DFT results

Q: What does DFT-r2SCAN give for Pt₅ZrSb in P4/mmm, no. 123?
A: The mean Bader basin volume (Zr) is 11.3 Å³, the mean Bader basin volume (Pt) is 19.0 Å³ and the mean Bader basin volume (Sb) is 17.6 Å³.

Task: estimate the HSE06+D3(BJ) result for Mo₂TaSe₆ in Cm, no. 8.
Answer: density of states within about 0.2 eV of the Fermi level 0.289 states/eV per atom

Q: What does DFT-HSE06 give for CrMg₅Se₆ in C2/m, no. 12?
A: The theoretical band gap is 1.7 eV.

Q: What does r2SCAN+rVV10 give for non-crystalline Se₀.₅Sb₀.₂Te₀.₁₆Ge₀.₁₄ (remark: a learned potential made the glass)?
A: The mean Born charge (Ge) is 2.49 e, the mean Born charge (Sb) is 2.87 e, the mean Born charge (Se) is -1.67 e and the mean Born charge (Te) is -0.54 e.

Q: What does r2SCAN+U give for NiBa₂TeO₆ in Fm-3m, no. 225?
A: The mean Bader basin volume (Ba) is 20.9 Å³, the mean Bader basin volume (Ni) is 9.0 Å³, the mean Bader basin volume (Te) is 8.3 Å³ and the mean Bader basin volume (O) is 12.4 Å³.

Q: What does DFT-r2SCAN give for Sr3RhSn3 in C2/m?
A: The volume is 30 Å³ per atom.

Q: What does r2SCAN+rVV10 give for the hexagonal AuSn(10-10)/orthorhombic BiCuS₂(001) interface (remark: this method failed a lab check: work of separation)?
A: The work of separation is 0.528 J/m².

Task: estimate the DFT-r2SCAN result for LiCu(SO4)F in C2/c.
Answer: bulk over shear modulus 2.02, longitudinal sound speed 5.43 km/s, transverse sound speed 2.97 km/s, mean sound speed 3.31 km/s, Debye temperature 444 K and minimum lattice thermal conductivity 1.3 W/(m K)